DFT results

When AlNbTa14 (space group Cmmm) is calculated with r2SCAN, the K0 is 195 GPa.